Simulation summary

r²SCAN+U run on Al1 O4 V2 (space group Imma, No. 74) finished: altermagnetic (AM) stabilisation energy ΔE = min(E_non-AM) − min(E_AM) = -14.4 meV per magnetic atom